DFT results

Tl<sub>2</sub>MoCl<sub>6</sub> (#139) by r²SCAN => D<sub>calc</sub> 4.89 g/cm³, decomposition energy ΔE<sub>d</sub> (compound minus competing phases) -47 meV atom⁻¹, cohesive energy of the solid 3.18 eV atom⁻¹
LuY3Ti4O14 (R-3m) by r²SCAN => D<sub>calc</sub> 5.57 g/cm³, decomposition energy ΔE<sub>d</sub> (compound minus competing phases) 11 meV atom⁻¹, cohesive energy of the solid 7.05 eV atom⁻¹
La<sub>2</sub>CuMnS<sub>5</sub> (#36) by r²SCAN => D<sub>calc</sub> 4.93 g/cm³
Ca<sub>2</sub>Au<sub>3</sub>Sb (#25) by r²SCAN => D<sub>calc</sub> 9.43 g/cm³, decomposition energy ΔE<sub>d</sub> (compound minus competing phases) 50 meV atom⁻¹, cohesive energy of the solid 3.62 eV atom⁻¹, density of states at the Fermi energy 0.35 per eV per atom
Sc<sub>3</sub>ZnC (#167) by r²SCAN => D<sub>calc</sub> 3.94 g/cm³
La<sub>2</sub>Cu<sub>2</sub>O<sub>5</sub> (#55) by r²SCAN+U => D<sub>calc</sub> 7.17 g/cm³, decomposition energy ΔE<sub>d</sub> (compound minus competing phases) 18 meV atom⁻¹
Zr<sub>3</sub>Fe<sub>4</sub>Ge<sub>4</sub> (#71) by r²SCAN => D<sub>calc</sub> 7.58 g/cm³, decomposition energy ΔE<sub>d</sub> (compound minus competing phases) 36 meV atom⁻¹, cohesive energy of the solid 5.14 eV atom⁻¹, density of states at the Fermi energy 0.49 per eV per atom
zincblende magnesium sulfide by r²SCAN => D<sub>calc</sub> 2.06 g/cm³, decomposition energy ΔE<sub>d</sub> (compound minus competing phases) 31 meV atom⁻¹, cohesive energy of the solid 3.98 eV atom⁻¹; vs observed: MgS (Fm-3m): cohesive energy = 739 kJ/mol (heats of formation); MgS (cubic, Fm-3m): density = 2.68 g/cm³ (theoretical density)
MnFeIn<sub>2</sub>O<sub>6</sub> (#187) by r²SCAN+U => D<sub>calc</sub> 6.18 g/cm³, decomposition energy ΔE<sub>d</sub> (compound minus competing phases) 11 meV atom⁻¹
SrSn3Se4 (Cmmm) by r²SCAN => D<sub>calc</sub> 5.54 g/cm³, decomposition energy ΔE<sub>d</sub> (compound minus competing phases) 64 meV atom⁻¹, cohesive energy of the solid 3.58 eV atom⁻¹
Ag<sub>3</sub>Hg<sub>2</sub>In<sub>3</sub>Te<sub>8</sub> (#81) by r²SCAN+rVV10 => D<sub>calc</sub> 6.43 g/cm³, decomposition energy ΔE<sub>d</sub> (compound minus competing phases) 3 meV atom⁻¹, cohesive energy of the solid 2.72 eV atom⁻¹
YbY<sub>15</sub>Pt<sub>16</sub>P<sub>16</sub> (#42) by r²SCAN => D<sub>calc</sub> 9.31 g/cm³, decomposition energy ΔE<sub>d</sub> (compound minus competing phases) 1 meV atom⁻¹, cohesive energy of the solid 5.86 eV atom⁻¹, density of states at the Fermi energy 0.42 per eV per atom
SrP (#189) by r²SCAN => D<sub>calc</sub> 3.46 g/cm³, decomposition energy ΔE<sub>d</sub> (compound minus competing phases) -26 meV atom⁻¹, cohesive energy of the solid 3.84 eV atom⁻¹
BaTaAg (Pmmn) by r²SCAN => D<sub>calc</sub> 7.85 g/cm³, decomposition energy ΔE<sub>d</sub> (compound minus competing phases) 63 meV atom⁻¹, cohesive energy of the solid 4.41 eV atom⁻¹, density of states at the Fermi energy 0.92 per eV per atom
melt-quenched amorphous ZnO–Ga<sub>2</sub>O<sub>3</sub>–In<sub>2</sub>O<sub>3</sub>–Al<sub>2</sub>O<sub>3</sub> (56.1 mol% ZnO, 22.3 mol% Ga<sub>2</sub>O<sub>3</sub>, 18 mol% In<sub>2</sub>O<sub>3</sub>, 3.6 mol% Al<sub>2</sub>O<sub>3</sub>) by r²SCAN+rVV10 (remark: a learned potential made the glass) => material density 5.608 g/cm³, Young's modulus (Y) 94.466 GPa, mean cation coordination number 4.590, average bond length 1.994 Å, formation energy -1.843 eV atom⁻¹
CuHg<sub>2</sub>BSe<sub>4</sub> (#121) by r²SCAN+rVV10 => D<sub>calc</sub> 7.36 g/cm³, decomposition energy ΔE<sub>d</sub> (compound minus competing phases) 78 meV atom⁻¹, cohesive energy of the solid 3.00 eV atom⁻¹